Computed values

When YCoBN (P4/nmm) is calculated with r2SCAN, the total magnetic moment is 0.00 μB per formula unit.
We ran HSE06 on KAgO (I4/mmm) and found that its total magnetic moment is 0.00 μB per formula unit.
When SrHfTeO6 (P312) is calculated with r2SCAN, the total magnetic moment is 0.00 μB per formula unit.
We ran PBEsol on SmThN2 (R-3m) (remark: 4f moments left out) and found that its total magnetic moment is 0.00 μB per formula unit.